Simulation summary

Calculations on ScHfAs2 (No. 141) with r2SCAN yield a spectral reflectance R(λ) at 450 nm of 38 %, a spectral reflectance R(λ) at 550 nm of 36 %, a spectral reflectance R(λ) at 633 nm of 33 % and a spectral reflectance R(λ) at 650 nm of 32 %.
Calculations on Ba3Mo2O6N2 (No. 166) with r2SCAN yield a number of electrons in occupied 2p states per N atom of 4.0 and a nitrogen 2p band centre (filled states only, valence band top at zero) of -1.04 eV.